1. InGa2AlP4 in No. 82: r2SCAN+D4 volume of the unit cell 341.6 Å³, number of formula units Z 2
2. AgAs2 in No. 14: DFT (r2SCAN) volume of the unit cell 274.4 Å³, number of atoms in the cell 12